When W3O8 (P2/c) is calculated with r2SCAN+U, the cell volume V (22 atoms) is 268.4 Å³.
When PtSi (P213) is calculated with PBEsol, the cell volume V is 117.6 Å³, the number of formula units Z is 4 and the volume per atom is 14.71 Å³.
We ran PBEsol on Cu3AsS4 (No. 26) and found that its cell volume V is 285.6 Å³ and its number of formula units Z is 2.
We ran r2SCAN+rVV10 on MgNiIn4 (No. 63) and found that its cell volume V is 508.3 Å³ and its number of formula units Z is 4.
When Mg5HgS4Se2 (P3m1) is calculated with PBEsol, the cell volume V is 290.0 Å³, the number of atoms in the cell is 12 and the volume per atom is 24.17 Å³.
When Hf3Sb2N2 (No. 166) is calculated with r2SCAN, the cell volume V (hexagonal axes, Z = 3) is 379.9 Å³ and the volume per atom is 18.09 Å³.
When Mg3Zn2S3Se2 (No. 160) is calculated with r2SCAN, the cell volume V (hexagonal axes, 30 atoms) is 682.6 Å³.
When NaLiS (No. 216) is calculated with PBEsol+D3(BJ), the cell volume V is 220.6 Å³ and the number of atoms in the cell is 12.
When In2Al2PSbAs2 (No. 35) is calculated with MACE-MPA-0 (machine-learned potential), the cell volume V is 432.0 Å³ and the number of atoms in the cell is 16.
We ran r2SCAN+rVV10 on SnSiBi2Te6 (No. 157) and found that its cell volume V (10 atoms) is 349.5 Å³.
When Fe3Co2Ni3 (No. 71) is calculated with r2SCAN, the cell volume V is 177.1 Å³, the number of formula units Z is 2 and the volume per atom is 11.07 Å³.
We ran r2SCAN+rVV10 on tolovkite (IrSbS) (No. 198) and found that its cell volume V is 222.2 Å³ and its number of formula units Z is 4.
When FrMgI3 (No. 194) is calculated with OFR2, the cell volume V is 400.2 Å³ and the number of formula units Z is 2.
We ran PET-MAD-S 1.6 (machine-learned potential) on Ca2Mg2AsTe2Cl (Imm2) and found that its cell volume V (Z = 2) is 435.7 Å³.
We ran N12 on Ta6Ni7 (R-3m) and found that its cell volume V (hexagonal axes, Z = 3) is 524.1 Å³.
We ran r2SCAN+rVV10 on CaZnSbH (No. 129) and found that its cell volume V (8 atoms) is 152.0 Å³.
We ran r2SCAN on Ba3Te2O9 (No. 194) and found that its cell volume V (28 atoms) is 456.4 Å³.
We ran r2SCAN on Tl2CaZrS4 (No. 15) and found that its cell volume V (32 atoms) is 802.9 Å³ and its volume per atom is 25.09 Å³.
We ran r2SCAN+rVV10 on Li2BaNb4O8 (P21/m) and found that its cell volume V is 348.9 Å³ and its number of formula units Z is 2.
When CuInS2 (No. 160) is calculated with PET-MAD-S 1.6+D3(BJ) (machine-learned potential), the cell volume V (hexagonal axes, 12 atoms) is 249.3 Å³ and the volume per atom is 20.78 Å³.
When Sn3PtNi12 (P4/mmm) is calculated with PBEsol, the cell volume V is 195.6 Å³ and the number of formula units Z is 1.
We ran r2SCAN on ZrO2 (No. 137) and found that its cell volume V (6 atoms) is 67.74 Å³ and its volume per atom is 11.29 Å³.
We ran PBEsol on B20 NiSi (P213) and found that its cell volume V (Z = 4) is 89.28 Å³.
We ran HISS on Ta6ZnGa2Al3 (No. 5) and found that its cell volume V is 387.9 Å³ and its number of formula units Z is 2.